Simulation summary

formula & symmetry & functional & result \\
\hline
cubic RbNa$_2$Si$_{17}$ & Fd$\bar{3}$m & DFT (r2SCAN) & unscreened plasma energy of free electrons 2.38 eV; lowest plasmon 15.66 eV; sunlight absorbed by an opaque piece 61 %; daylight through a 10 nm film 65 %; mean interband ε2 from 800 to 2500 nm 13 \\
orthorhombic La$_3$Mg$_5$ & Cmmm & DFT (r2SCAN) & unscreened plasma energy of free electrons 2.49 eV; least unscreened plasma energy over polarisations 2.05 eV; lowest plasmon 10.61 eV; plasmonic quality −ε1/ε2 at 633 nm 0.36; sunlight absorbed by an opaque piece 39 %; daylight through a 10 nm film 28 % \\